DFT results

intermetallic DyGa3 in R-3m was studied in r2SCAN, where its phonon-limited resistivity at 300 K along the best direction in r2SCAN equals 23.37 μΩ cm.
Within r2SCAN, Zr3CoSi3 (zirconium cobalt silicide) in Cmcm is found to have a phonon-limited resistivity at 300 K along the best direction in r2SCAN of 13.44 μΩ cm, a ratio of the highest to the lowest resistivity by direction in r2SCAN of 3.62, a phonon-limited resistivity at 77 K by Ziman's formula in r2SCAN of 2.74 μΩ cm, a rise of the phonon-limited resistivity with temperature at 300 K in r2SCAN of 0.391 % per K, a Drude lifetime of the electrons at 300 K in r2SCAN of 31.8 fs and a plasma energy in r2SCAN of 2.47 eV.
Within r2SCAN, fluorite-type scandium dihydride is found to have a phonon-limited resistivity at 300 K along the best direction in r2SCAN of 14.77 μΩ cm, a ratio of the highest to the lowest resistivity by direction in r2SCAN of 1.00, a phonon-limited resistivity at 77 K by Ziman's formula in r2SCAN of 1.08 μΩ cm, a rise of the phonon-limited resistivity with temperature at 300 K in r2SCAN of 0.440 % per K, a Drude lifetime of the electrons at 300 K in r2SCAN of 14.1 fs and a plasma energy in r2SCAN of 4.84 eV.